Computed values

1. Rb2NiP2 in Cmcm: r2SCAN+rVV10 cell volume V (Z = 4) 523.8 Å³, volume per atom 26.19 Å³
2. Y₂ThRu₆ in C2/c: r2SCAN cell volume V (72 atoms) 1295 Å³, volume per atom 17.98 Å³
3. VSb₃S₆ in C2/m: r2SCAN+rVV10 cell volume V (40 atoms) 916.4 Å³, volume per atom 22.91 Å³
4. MgZn₆Mn₁₂O₂₄ in P1: r2SCAN+U cell volume V 466.6 Å³, number of atoms in the cell 43
5. half-Heusler CoNbSb in F-43m: MS2 cell volume V 205.6 Å³, number of atoms in the cell 12
6. ZnGeP2 in C222: PBEsol cell volume V 157.3 Å³, number of formula units Z 2
7. La₃Zn₁₁ in Immm: rev-vdW-DF2 cell volume V (Z = 2) 538.7 Å³, volume per atom 19.24 Å³
8. KTcF₅ in C2/c: r2SCAN+rVV10 cell volume V (28 atoms) 412.7 Å³
9. AlB₂As₃ in I4̄m2: PBE cell volume V (12 atoms) 203.6 Å³, volume per atom 16.97 Å³
10. Cu₂Be₂GeO₅ in Cc: r2SCAN cell volume V 1626 Å³, number of atoms in the cell 160
11. Ba₂Sr₃Ca₇ in P2/m: r2SCAN cell volume V 615.2 Å³, number of atoms in the cell 12, volume per atom 51.27 Å³
12. NbPd₄ in I4/m: PET-OMAD-S (machine-learned potential) cell volume V (10 atoms) 149.3 Å³, volume per atom 14.93 Å³
13. Sc2As in P4/nmm: PET-OMAD-S (machine-learned potential) cell volume V (6 atoms) 115.4 Å³
14. Cd₃ZnTeS₃ in R3m: Stillinger-Weber (force field) cell volume V (hexagonal axes) 615.4 Å³, number of formula units Z 3
15. NiCo2Ir2ZnGa2 in P4mm: r2SCAN cell volume V 99.75 Å³, number of atoms in the cell 8, volume per atom 12.47 Å³
16. Pb₂HfTiO₆ in Pmm2: PBE cell volume V 138.3 Å³, number of atoms in the cell 10
17. Hg₄TeS₃ in P4̄3m: PET-OMat-S (machine-learned potential) cell volume V 234.9 Å³, number of formula units Z 1, volume per atom 29.37 Å³
18. RaSiF6 in R-3m: HSE06 cell volume V (hexagonal axes, Z = 3) 338.9 Å³, volume per atom 14.12 Å³
19. CrRuTe₃ in P2₁/m: r2SCAN+rVV10 cell volume V 1862 Å³, number of formula units Z 16, volume per atom 23.27 Å³
20. zinc-blende germanium carbide in F4̄3m: r2SCAN+rVV10 cell volume V (8 atoms) 94.80 Å³
21. LiPGeO4 in I-4: WC cell volume V (Z = 2) 189.4 Å³
22. Pt₂AuGa in P2/m: r2SCAN cell volume V 124.6 Å³, number of formula units Z 2
23. MgCdMn₂O₄ in Cmmm: PBE+U cell volume V 184.5 Å³, number of atoms in the cell 16
24. Sr2TiNbO6 in P4/mmm: PBE cell volume V (10 atoms) 128.3 Å³
25. Cd4SnGe3As8 in I-4m2: r2SCAN cell volume V 837.8 Å³, number of atoms in the cell 32
26. BaGa₂SiSe₆ in P1: r2SCAN cell volume V 269.3 Å³, number of formula units Z 1
27. Ni₄GePt in P6̄m2: r2SCAN cell volume V (Z = 1) 72.38 Å³
28. ZrTaSi₂ in Pmn2₁: PBE cell volume V 132.0 Å³, number of formula units Z 2
29. Ba₃NiRu₂Ir₃Sb₅As in P1: r2SCAN cell volume V (Z = 1) 365.0 Å³
30. Cu₂Hg₂SnO₅ in C2/c: r2SCAN+rVV10 cell volume V (40 atoms) 686.8 Å³
31. Mg₄Pb₄TeS₃Se₄ in P1: PBEsol cell volume V 382.5 Å³, number of atoms in the cell 16
32. CuCr2O4 in I41/amd: r2SCAN+U cell volume V (28 atoms) 284.5 Å³, volume per atom 10.16 Å³